crystal	symmetry	system	functional	remark	result
Zr2Ni2GaSb	I-42d	p-type carriers	HSE06 with spin–orbit coupling	-	absolute Seebeck coefficient S(T = 900 K) at doping level N = 1e+18 cm⁻³ -183 uV/K; absolute Seebeck coefficient S(T = 900 K) at doping level N = 1e+19 cm⁻³ 239 uV/K; absolute Seebeck coefficient S(T = 900 K) at doping level N = 1e+20 cm⁻³ 380 uV/K; absolute Seebeck coefficient S(T = 900 K) at doping level N = 1e+21 cm⁻³ 193 uV/K
CuMo2SbO8	C2/c	p-type carriers	HSE06 with spin–orbit coupling	The holes are so heavy that they may hop rather than move in bands, which the calculation assumes	absolute Seebeck coefficient S(T = 900 K) at doping level N = 1e+18 cm⁻³ 405 uV/K; absolute Seebeck coefficient S(T = 900 K) at doping level N = 1e+19 cm⁻³ 614 uV/K; absolute Seebeck coefficient S(T = 900 K) at doping level N = 1e+20 cm⁻³ 420 uV/K; absolute Seebeck coefficient S(T = 900 K) at doping level N = 1e+21 cm⁻³ 218 uV/K
C12H12Br2CdN2O2	P-1	electrons in the conduction band	HSE06 with spin–orbit coupling	-	absolute Seebeck coefficient S(T = 900 K) at doping level N = 1e+18 cm⁻³ -704 uV/K; absolute Seebeck coefficient S(T = 900 K) at doping level N = 1e+19 cm⁻³ -505 uV/K; absolute Seebeck coefficient S(T = 900 K) at doping level N = 1e+20 cm⁻³ -306 uV/K; absolute Seebeck coefficient S(T = 900 K) at doping level N = 1e+21 cm⁻³ -103 uV/K
Cu2HgSnSe2S2	Fmm2	p-type carriers	HSE06 with spin–orbit coupling	-	absolute Seebeck coefficient S(T = 900 K) at doping level N = 1e+18 cm⁻³ -69 uV/K; absolute Seebeck coefficient S(T = 900 K) at doping level N = 1e+19 cm⁻³ 454 uV/K; absolute Seebeck coefficient S(T = 900 K) at doping level N = 1e+20 cm⁻³ 318 uV/K; absolute Seebeck coefficient S(T = 900 K) at doping level N = 1e+21 cm⁻³ 146 uV/K
Bi2Cu2O2SeS	P4mm	electrons in the conduction band	HSE06 with spin–orbit coupling	-	absolute Seebeck coefficient S(T = 900 K) at doping level N = 1e+18 cm⁻³ -417 uV/K; absolute Seebeck coefficient S(T = 900 K) at doping level N = 1e+19 cm⁻³ -356 uV/K; absolute Seebeck coefficient S(T = 900 K) at doping level N = 1e+20 cm⁻³ -191 uV/K; absolute Seebeck coefficient S(T = 900 K) at doping level N = 1e+21 cm⁻³ -94 uV/K
Li2TeO4 (lithium tellurate)	P4122	electrons in the conduction band	r²SCAN with spin–orbit coupling	-	absolute Seebeck coefficient S(T = 900 K) at doping level N = 1e+18 cm⁻³ -580 uV/K; absolute Seebeck coefficient S(T = 900 K) at doping level N = 1e+19 cm⁻³ -383 uV/K; absolute Seebeck coefficient S(T = 900 K) at doping level N = 1e+20 cm⁻³ -195 uV/K; absolute Seebeck coefficient S(T = 900 K) at doping level N = 1e+21 cm⁻³ -58 uV/K
CuNiSbS3	P212121	holes	HSE06 with spin–orbit coupling	-	absolute Seebeck coefficient S(T = 900 K) at doping level N = 1e+18 cm⁻³ 732 uV/K; absolute Seebeck coefficient S(T = 900 K) at doping level N = 1e+19 cm⁻³ 541 uV/K; absolute Seebeck coefficient S(T = 900 K) at doping level N = 1e+20 cm⁻³ 345 uV/K; absolute Seebeck coefficient S(T = 900 K) at doping level N = 1e+21 cm⁻³ 160 uV/K
Mg3V2O8 (magnesium orthovanadate)	R-3m	electrons in the conduction band	r²SCAN with spin–orbit coupling	The electrons are so heavy that they may hop rather than move in bands, which the calculation assumes	absolute Seebeck coefficient S(T = 900 K) at doping level N = 1e+18 cm⁻³ -899 uV/K; absolute Seebeck coefficient S(T = 900 K) at doping level N = 1e+19 cm⁻³ -701 uV/K; absolute Seebeck coefficient S(T = 900 K) at doping level N = 1e+20 cm⁻³ -502 uV/K; absolute Seebeck coefficient S(T = 900 K) at doping level N = 1e+21 cm⁻³ -303 uV/K
CaMg3O4	Cmmm	electrons	r²SCAN with spin–orbit coupling	-	absolute Seebeck coefficient S(T = 900 K) at doping level N = 1e+18 cm⁻³ -508 uV/K; absolute Seebeck coefficient S(T = 900 K) at doping level N = 1e+19 cm⁻³ -312 uV/K; absolute Seebeck coefficient S(T = 900 K) at doping level N = 1e+20 cm⁻³ -136 uV/K
ordered W0.5Mo0.5S2	Amm2	electrons in the conduction band	HSE06 with spin–orbit coupling	-	absolute Seebeck coefficient S(T = 900 K) at doping level N = 1e+18 cm⁻³ -736 uV/K; absolute Seebeck coefficient S(T = 900 K) at doping level N = 1e+19 cm⁻³ -538 uV/K; absolute Seebeck coefficient S(T = 900 K) at doping level N = 1e+20 cm⁻³ -342 uV/K; absolute Seebeck coefficient S(T = 900 K) at doping level N = 1e+21 cm⁻³ -158 uV/K
In2TeSe4	I4/m	electrons in the conduction band	HSE06 with spin–orbit coupling	-	absolute Seebeck coefficient S(T = 900 K) at doping level N = 1e+18 cm⁻³ -579 uV/K; absolute Seebeck coefficient S(T = 900 K) at doping level N = 1e+19 cm⁻³ -382 uV/K; absolute Seebeck coefficient S(T = 900 K) at doping level N = 1e+20 cm⁻³ -199 uV/K; absolute Seebeck coefficient S(T = 900 K) at doping level N = 1e+21 cm⁻³ -90 uV/K
CuIn3P2Te2	P-4m2	p-type carriers	r²SCAN with spin–orbit coupling	The undoped crystal's own electrons and holes change the coefficient by 10 μV/K or more up to 10¹⁹ per cm³ at 600 K and up to 10¹⁹ at 900 K, and the second set's often at heavier doping and lower temperature too. Those values, of which some even have their sign reversed, hang on the gap, and on giving electrons and holes the same relaxation time. r2SCAN usually makes a gap too narrow. HSE06 gives these bands a gap of 0.66 eV	absolute Seebeck coefficient S(T = 900 K) at doping level N = 1e+18 cm⁻³ -113 uV/K; absolute Seebeck coefficient S(T = 900 K) at doping level N = 1e+19 cm⁻³ 115 uV/K; absolute Seebeck coefficient S(T = 900 K) at doping level N = 1e+20 cm⁻³ 268 uV/K; absolute Seebeck coefficient S(T = 900 K) at doping level N = 1e+21 cm⁻³ 120 uV/K
antiperovskite Er3AlC	-	electrons in the conduction band	r²SCAN with spin–orbit coupling	The undoped crystal's own electrons and holes change the coefficient by 10 μV/K or more up to 10²⁰ per cm³ at 300 K, up to 10²⁰ at 600 K and up to 10²¹ at 900 K, and the second set's often at heavier doping and lower temperature too. Those values hang on the overlap, and on giving electrons and holes the same relaxation time. r2SCAN can close a real gap. In the DFT code and without spin-orbit coupling, HSE06 gives these bands no gap	absolute Seebeck coefficient S(T = 900 K) at doping level N = 1e+18 cm⁻³ -29 uV/K; absolute Seebeck coefficient S(T = 900 K) at doping level N = 1e+19 cm⁻³ -30 uV/K; absolute Seebeck coefficient S(T = 900 K) at doping level N = 1e+20 cm⁻³ -40 uV/K; absolute Seebeck coefficient S(T = 900 K) at doping level N = 1e+21 cm⁻³ -76 uV/K
BeSiAsP	Cc	electrons in the conduction band	r²SCAN with spin–orbit coupling	-	absolute Seebeck coefficient S(T = 900 K) at doping level N = 1e+18 cm⁻³ -645 uV/K; absolute Seebeck coefficient S(T = 900 K) at doping level N = 1e+19 cm⁻³ -449 uV/K; absolute Seebeck coefficient S(T = 900 K) at doping level N = 1e+20 cm⁻³ -256 uV/K; absolute Seebeck coefficient S(T = 900 K) at doping level N = 1e+21 cm⁻³ -103 uV/K
Ba2ZnSb2	Ibam	electrons	r²SCAN with spin–orbit coupling	The undoped crystal's own electrons and holes change the coefficient by 10 μV/K or more up to 10¹⁹ per cm³ at 600 K and up to 10²⁰ at 900 K, and the second set's often at heavier doping and lower temperature too. Those values, of which some even have their sign reversed, hang on the gap, and on giving electrons and holes the same relaxation time. r2SCAN usually makes a gap too narrow. HSE06 gives these bands a gap of 0.58 eV	absolute Seebeck coefficient S(T = 900 K) at doping level N = 1e+18 cm⁻³ 27 uV/K; absolute Seebeck coefficient S(T = 900 K) at doping level N = 1e+19 cm⁻³ -110 uV/K; absolute Seebeck coefficient S(T = 900 K) at doping level N = 1e+20 cm⁻³ -273 uV/K; absolute Seebeck coefficient S(T = 900 K) at doping level N = 1e+21 cm⁻³ -122 uV/K
NbV3O10	P-4m2	p-type carriers	r²SCAN with spin–orbit coupling	-	absolute Seebeck coefficient S(T = 900 K) at doping level N = 1e+18 cm⁻³ 741 uV/K; absolute Seebeck coefficient S(T = 900 K) at doping level N = 1e+19 cm⁻³ 548 uV/K; absolute Seebeck coefficient S(T = 900 K) at doping level N = 1e+20 cm⁻³ 351 uV/K; absolute Seebeck coefficient S(T = 900 K) at doping level N = 1e+21 cm⁻³ 165 uV/K
Sr2CuZn2P3	P63/mmc	holes	HSE06 with spin–orbit coupling	-	absolute Seebeck coefficient S(T = 900 K) at doping level N = 1e+18 cm⁻³ 334 uV/K; absolute Seebeck coefficient S(T = 900 K) at doping level N = 1e+19 cm⁻³ 393 uV/K; absolute Seebeck coefficient S(T = 900 K) at doping level N = 1e+20 cm⁻³ 205 uV/K; absolute Seebeck coefficient S(T = 900 K) at doping level N = 1e+21 cm⁻³ 39 uV/K
γ-palladous chloride	P21/c	electrons in the conduction band	r²SCAN with spin–orbit coupling	The undoped crystal's own electrons and holes change the coefficient by 10 μV/K or more up to 10¹⁹ per cm³ at 900 K, and the second set's often at heavier doping and lower temperature too. Those values hang on the gap, and on giving electrons and holes the same relaxation time. r2SCAN usually makes a gap too narrow. HSE06 gives these bands a gap of 2.08 eV	absolute Seebeck coefficient S(T = 900 K) at doping level N = 1e+18 cm⁻³ -352 uV/K; absolute Seebeck coefficient S(T = 900 K) at doping level N = 1e+19 cm⁻³ -451 uV/K; absolute Seebeck coefficient S(T = 900 K) at doping level N = 1e+20 cm⁻³ -283 uV/K; absolute Seebeck coefficient S(T = 900 K) at doping level N = 1e+21 cm⁻³ -119 uV/K
LaNbO4	P2/c	electrons	r²SCAN with spin–orbit coupling	-	absolute Seebeck coefficient S(T = 900 K) at doping level N = 1e+18 cm⁻³ -789 uV/K; absolute Seebeck coefficient S(T = 900 K) at doping level N = 1e+19 cm⁻³ -591 uV/K; absolute Seebeck coefficient S(T = 900 K) at doping level N = 1e+20 cm⁻³ -393 uV/K; absolute Seebeck coefficient S(T = 900 K) at doping level N = 1e+21 cm⁻³ -202 uV/K
ordered Sr0.75Ca0.25O	Cmmm	p-type carriers	r²SCAN with spin–orbit coupling	-	absolute Seebeck coefficient S(T = 900 K) at doping level N = 1e+18 cm⁻³ 881 uV/K; absolute Seebeck coefficient S(T = 900 K) at doping level N = 1e+19 cm⁻³ 683 uV/K; absolute Seebeck coefficient S(T = 900 K) at doping level N = 1e+20 cm⁻³ 485 uV/K; absolute Seebeck coefficient S(T = 900 K) at doping level N = 1e+21 cm⁻³ 290 uV/K
NbO2 (niobium(IV) oxide)	P21/c	electrons in the conduction band	r²SCAN with spin–orbit coupling	The undoped crystal's own electrons and holes change the coefficient by 10 μV/K or more up to 10¹⁹ per cm³ at 600 K and up to 10²⁰ at 900 K, and the second set's often at heavier doping and lower temperature too. Those values hang on the gap, and on giving electrons and holes the same relaxation time. r2SCAN usually makes a gap too narrow. HSE06 gives these bands a gap of 1.16 eV	absolute Seebeck coefficient S(T = 900 K) at doping level N = 1e+18 cm⁻³ -242 uV/K; absolute Seebeck coefficient S(T = 900 K) at doping level N = 1e+19 cm⁻³ -261 uV/K; absolute Seebeck coefficient S(T = 900 K) at doping level N = 1e+20 cm⁻³ -289 uV/K; absolute Seebeck coefficient S(T = 900 K) at doping level N = 1e+21 cm⁻³ -148 uV/K
CaAl2Ge2O8	P-3	p-type carriers	r²SCAN with spin–orbit coupling	The holes are so heavy that they may hop rather than move in bands, which the calculation assumes	absolute Seebeck coefficient S(T = 900 K) at doping level N = 1e+18 cm⁻³ 866 uV/K; absolute Seebeck coefficient S(T = 900 K) at doping level N = 1e+19 cm⁻³ 668 uV/K; absolute Seebeck coefficient S(T = 900 K) at doping level N = 1e+20 cm⁻³ 469 uV/K; absolute Seebeck coefficient S(T = 900 K) at doping level N = 1e+21 cm⁻³ 272 uV/K
LiH4IO6·H2O	P-1	holes	HSE06 with spin–orbit coupling	-	absolute Seebeck coefficient S(T = 900 K) at doping level N = 1e+18 cm⁻³ 798 uV/K; absolute Seebeck coefficient S(T = 900 K) at doping level N = 1e+19 cm⁻³ 600 uV/K; absolute Seebeck coefficient S(T = 900 K) at doping level N = 1e+20 cm⁻³ 402 uV/K; absolute Seebeck coefficient S(T = 900 K) at doping level N = 1e+21 cm⁻³ 206 uV/K
paraelectric hexagonal YGaO3	-	p-type carriers	r²SCAN with spin–orbit coupling	-	absolute Seebeck coefficient S(T = 900 K) at doping level N = 1e+18 cm⁻³ 813 uV/K; absolute Seebeck coefficient S(T = 900 K) at doping level N = 1e+19 cm⁻³ 615 uV/K; absolute Seebeck coefficient S(T = 900 K) at doping level N = 1e+20 cm⁻³ 418 uV/K; absolute Seebeck coefficient S(T = 900 K) at doping level N = 1e+21 cm⁻³ 238 uV/K
Cu2HgGeTe3S	Cm	electrons in the conduction band	r²SCAN with spin–orbit coupling	The undoped crystal's own electrons and holes change the coefficient by 10 μV/K or more up to 10¹⁹ per cm³ at 300 K, up to 10¹⁹ at 600 K and up to 10²⁰ at 900 K, and the second set's often at heavier doping and lower temperature too. Those values, of which some even have their sign reversed, hang on the overlap, and on giving electrons and holes the same relaxation time. r2SCAN can close a real gap. HSE06 gives these bands a gap of 0.27 eV	absolute Seebeck coefficient S(T = 900 K) at doping level N = 1e+18 cm⁻³ -23 uV/K; absolute Seebeck coefficient S(T = 900 K) at doping level N = 1e+19 cm⁻³ -32 uV/K; absolute Seebeck coefficient S(T = 900 K) at doping level N = 1e+20 cm⁻³ -92 uV/K
Sr3WO6 (tristrontium tungstate)	P21/c	p-type carriers	HSE06 with spin–orbit coupling	The holes are so heavy that they may hop rather than move in bands, which the calculation assumes	absolute Seebeck coefficient S(T = 900 K) at doping level N = 1e+18 cm⁻³ 842 uV/K; absolute Seebeck coefficient S(T = 900 K) at doping level N = 1e+19 cm⁻³ 644 uV/K; absolute Seebeck coefficient S(T = 900 K) at doping level N = 1e+20 cm⁻³ 446 uV/K; absolute Seebeck coefficient S(T = 900 K) at doping level N = 1e+21 cm⁻³ 246 uV/K
chalcopyrite ZnSiSb2	-	p-type carriers	r²SCAN with spin–orbit coupling	The undoped crystal's own electrons and holes change the coefficient by 10 μV/K or more up to 10¹⁹ per cm³ at 900 K, and the second set's often at heavier doping and lower temperature too. Those values hang on the gap, and on giving electrons and holes the same relaxation time. r2SCAN usually makes a gap too narrow. HSE06 gives these bands a gap of 1.02 eV	absolute Seebeck coefficient S(T = 900 K) at doping level N = 1e+18 cm⁻³ 159 uV/K; absolute Seebeck coefficient S(T = 900 K) at doping level N = 1e+19 cm⁻³ 350 uV/K; absolute Seebeck coefficient S(T = 900 K) at doping level N = 1e+20 cm⁻³ 189 uV/K; absolute Seebeck coefficient S(T = 900 K) at doping level N = 1e+21 cm⁻³ 82 uV/K
Cu2CdSnSeS3	Cm	electrons in the conduction band	r²SCAN with spin–orbit coupling	The undoped crystal's own electrons and holes change the coefficient by 10 μV/K or more up to 10¹⁸ per cm³ at 600 K and up to 10¹⁹ at 900 K, and the second set's often at heavier doping and lower temperature too. Those values hang on the gap, and on giving electrons and holes the same relaxation time. r2SCAN usually makes a gap too narrow. HSE06 gives these bands a gap of 0.97 eV	absolute Seebeck coefficient S(T = 900 K) at doping level N = 1e+18 cm⁻³ -93 uV/K; absolute Seebeck coefficient S(T = 900 K) at doping level N = 1e+19 cm⁻³ -122 uV/K; absolute Seebeck coefficient S(T = 900 K) at doping level N = 1e+20 cm⁻³ -92 uV/K
SrZrN2	R-3m	p-type carriers	r²SCAN with spin–orbit coupling	The undoped crystal's own electrons and holes change the coefficient by 10 μV/K or more up to 10¹⁸ per cm³ at 600 K and up to 10¹⁹ at 900 K, and the second set's often at heavier doping and lower temperature too. Those values, of which some even have their sign reversed, hang on the gap, and on giving electrons and holes the same relaxation time. r2SCAN usually makes a gap too narrow. HSE06 gives these bands a gap of 1.15 eV	absolute Seebeck coefficient S(T = 900 K) at doping level N = 1e+18 cm⁻³ -95 uV/K; absolute Seebeck coefficient S(T = 900 K) at doping level N = 1e+19 cm⁻³ 366 uV/K; absolute Seebeck coefficient S(T = 900 K) at doping level N = 1e+20 cm⁻³ 289 uV/K; absolute Seebeck coefficient S(T = 900 K) at doping level N = 1e+21 cm⁻³ 159 uV/K
K3Ag3As2	R-3m	holes	r²SCAN with spin–orbit coupling	-	absolute Seebeck coefficient S(T = 900 K) at doping level N = 1e+18 cm⁻³ 704 uV/K; absolute Seebeck coefficient S(T = 900 K) at doping level N = 1e+19 cm⁻³ 514 uV/K; absolute Seebeck coefficient S(T = 900 K) at doping level N = 1e+20 cm⁻³ 324 uV/K; absolute Seebeck coefficient S(T = 900 K) at doping level N = 1e+21 cm⁻³ 165 uV/K
MgCrO4 (magnesium chromate(VI))	Cmcm	p-type carriers	r²SCAN with spin–orbit coupling	-	absolute Seebeck coefficient S(T = 900 K) at doping level N = 1e+18 cm⁻³ 803 uV/K; absolute Seebeck coefficient S(T = 900 K) at doping level N = 1e+19 cm⁻³ 604 uV/K; absolute Seebeck coefficient S(T = 900 K) at doping level N = 1e+20 cm⁻³ 407 uV/K; absolute Seebeck coefficient S(T = 900 K) at doping level N = 1e+21 cm⁻³ 218 uV/K
Zn2InSbO6	R3	p-type carriers	HSE06 with spin–orbit coupling	-	absolute Seebeck coefficient S(T = 900 K) at doping level N = 1e+18 cm⁻³ 884 uV/K; absolute Seebeck coefficient S(T = 900 K) at doping level N = 1e+19 cm⁻³ 686 uV/K; absolute Seebeck coefficient S(T = 900 K) at doping level N = 1e+20 cm⁻³ 487 uV/K; absolute Seebeck coefficient S(T = 900 K) at doping level N = 1e+21 cm⁻³ 288 uV/K